DFT results

At the r2SCAN level, Cd3PbSe2Te2 (Cm, No. 8) shows a unit cell volume (16 atoms) of 431.8 Å³. According to PBEsol+D3, CuPt-ordered Ga2PAs (R3m) has a unit-cell volume (hexagonal axes, 12 atoms) of 257.2 Å³ and a volume per atom of 21.43 Å³.